LiMg2Pd in Fm-3m, No. 225 / GGA-PBE / unit-cell volume (16 atoms): 273.5 Å³
TiNH in F-43m, No. 216 / r²SCAN / unit-cell volume: 100.9 Å³ / number of atoms in the cell: 12
ordered Mg0.5Cd0.5Se0.5S0.5 in Pc, No. 7 / GGA-PBEsol / unit-cell volume: 195.1 Å³ / number of atoms in the cell: 8
TaMoN2 in P-6m2, No. 187 / r2SCAN+SOC / unit-cell volume: 82.86 Å³ / number of formula units Z: 2
LiPdGa2 in Fm-3m, No. 225 / r²SCAN / unit-cell volume: 227.9 Å³ / number of formula units Z: 4
Ba4Zn2AsPBi2 in Cm / GGA-PBE / unit-cell volume: 685.7 Å³ / number of atoms in the cell: 20 / volume per atom: 34.28 Å³
MgCd2Te3 in C2 / r²SCAN / unit-cell volume: 372.0 Å³ / number of formula units Z: 2
Nd2AlGaO6 in R-3 / GGA-PBEsol / unit-cell volume (hexagonal axes): 326.4 Å³ / number of formula units Z: 3
Zr2FeZn3 in R-3m, No. 166 / MACE-MPA-0 (machine-learned potential) / unit-cell volume (hexagonal axes, 18 atoms): 289.6 Å³
InAlP2 in P-4m2, No. 115 / GGA-PBE / unit-cell volume: 94.86 Å³ / number of formula units Z: 1
Ba2CuO2Te in P4/mmm, No. 123 / GGA-PBE / unit-cell volume: 137.5 Å³ / number of formula units Z: 1 / volume per atom: 22.92 Å³
Mg2PdIn2 in I41/amd / r²SCAN / unit-cell volume: 434.4 Å³ / number of atoms in the cell: 20
SrMg2O3 in Immm, No. 71 / MACE-MPA-0 (machine-learned potential) / unit-cell volume (12 atoms): 150.9 Å³
PdGa3Sn in P21/m, No. 11 / PET-MAD-S 1.6 (machine-learned potential) / unit-cell volume: 186.4 Å³ / number of formula units Z: 2
NaYAt4 in P2/m, No. 10 / r2SCAN+rVV10 / unit-cell volume (Z = 1): 250.7 Å³
ordered La4AlSbSe0.5S1.5 in C2/m, No. 12 / HSE06 / unit-cell volume (32 atoms): 955.2 Å³ / volume per atom: 29.85 Å³
LiAgB2Si2 in P-3m1 / GGA-PBE / unit-cell volume (Z = 1): 81.90 Å³
RbK4AuSb2 in R-3m, No. 166 / GGA-PBEsol / unit-cell volume (hexagonal axes): 873.6 Å³ / number of atoms in the cell: 24
Hf2CoP2 in P63/mmc, No. 194 / r²SCAN / unit-cell volume: 154.4 Å³ / number of formula units Z: 2
KCuSn4Te5 in I-4, No. 82 / r²SCAN / unit-cell volume: 706.0 Å³ / number of atoms in the cell: 22
Fe3CoAl4 in I4/mmm, No. 139 / r²SCAN / unit-cell volume (16 atoms): 195.2 Å³
PdAl2 in Fm-3m, No. 225 / GGA-PBEsol / unit-cell volume (12 atoms): 204.1 Å³
In7Sb2 in P-31m, No. 162 / vdW-DF-cx / unit-cell volume (9 atoms): 237.3 Å³
α-KHF2 in I4/mcm / rev-vdW-DF2 / unit-cell volume: 216.0 Å³ / number of formula units Z: 4
InAlSb2 in I-42d, No. 122 / r²SCAN / unit-cell volume: 513.6 Å³ / number of formula units Z: 4 / volume per atom: 32.10 Å³
KTlZrTe3 in P21/m, No. 11 / r2SCAN+rVV10 / unit-cell volume: 405.2 Å³ / number of formula units Z: 2 / volume per atom: 33.77 Å³
BaAg2GeSe2S2 in Fmm2, No. 42 / GGA-PBEsol / unit-cell volume: 776.4 Å³ / number of atoms in the cell: 32
ordered Ta0.2Nb0.8N in R-3m, No. 166 / r²SCAN / unit-cell volume (hexagonal axes, 30 atoms): 321.9 Å³
Na12Hg in Im-3, No. 204 / r²SCAN / unit-cell volume: 908.7 Å³ / number of atoms in the cell: 26 / volume per atom: 34.95 Å³
Ta3In in P4/mmm, No. 123 / GGA-PBEsol / unit-cell volume: 73.39 Å³ / number of atoms in the cell: 4
Pt4Cu in I4/m, No. 87 / HSE06 / unit-cell volume: 145.9 Å³ / number of formula units Z: 2 / volume per atom: 14.59 Å³
scandium monogermanide in Pnma, No. 62 / PET-MAD-S 1.6 (machine-learned potential) / unit-cell volume: 152.6 Å³ / number of formula units Z: 4